Calculated properties

Calculations on cubic strontium hexaboride (Pm-3m) with PET-OMAD-S (machine-learned potential) yield a longitudinal acoustic velocity (polycrystalline average) of 9.077 km/s, a polycrystalline transverse sound velocity of 5.777 km/s and a θD from the mean sound velocity of 866.6 K. In the lab, it shows a Debye temperature of 889 K. With PBE0, we obtain for KTaF6 (R-3) a net magnetization of 0.00 Bohr magnetons per atom.